Task: estimate the r²SCAN+U result for t-LiFeO2 (Pna21).
Answer: r.m.s. amplitude of vibration of lithium parallel to the a axis at 298 K 0.106 Å, rms displacement of Li along the b axis at 298 K 0.103 Å, root-mean-square displacement of lithium along the c axis at 298 K 0.111 Å, r.m.s. amplitude of vibration of iron parallel to the a axis at 298 K 0.075 Å, rms displacement of Fe along the b axis at 298 K 0.078 Å and root-mean-square displacement of iron along the c axis at 298 K 0.081 Å

Task: estimate the r²SCAN result for Ba7PdAg4 (Cm).
Answer: density of states at the Fermi energy 0.70 per eV per atom

Q: What does HSE06 give for SrLa3Mg4 (I4/mmm)?
A: The calculated band gap is 0.00 eV.

Task: estimate the r²SCAN result for CsIn(SO4)2 (P-3).
Answer: magnitude of C_Q(In) 26.3 MHz, highest-frequency In NQR line 4.38 MHz, main component V_zz of the EFG tensor at S -2.97 ×10²¹ V/m², sulfur electric field gradient (EFG) asymmetry parameter 0.00, magnitude of C_Q(S) 4.99 MHz and highest-frequency S NQR line 2.49 MHz